Simulation summary

compound & symmetry & functional & result \\
\hline
C14H28N2O4 & P-1, no. 2 & r2SCAN+rVV10 & energy above the convex hull 91 meV atom⁻¹; E_coh 4.38 eV atom⁻¹; ρ 1.26 g/cm^3 \\
C14H18O4 & P21, no. 4 & r2SCAN+rVV10 & energy above the convex hull 200 meV atom⁻¹; E_coh 4.73 eV atom⁻¹; ρ 1.35 g/cm^3 \\
La4FeOS6 & Cm, no. 8 & r2SCAN & energy above the convex hull 26 meV atom⁻¹; E_coh 5.78 eV atom⁻¹; ρ 4.98 g/cm^3 \\
AuSe4S2Br2 & P-1, no. 2 & r2SCAN+rVV10 & energy above the convex hull 51 meV atom⁻¹; E_coh 2.67 eV atom⁻¹; ρ 5.17 g/cm^3; E_form (SOC) -0.028 eV atom⁻¹ \\